We ran r2SCAN+rVV10 on Hf2SnTe2 (space group R-3m) and found that its total magnetic moment is 0.00 μB per formula unit.